Simulation summary

compound	symmetry	functional	lowest direct excitonic transition energy from G₀W₀ and the Bethe–Salpeter equation [eV]	computed binding energy of the exciton associated with the optical gap [eV]
monoclinic Ac2I3N	No. 12	G0W0 with the Bethe-Salpeter equation (from r2SCAN)	2.10	0.63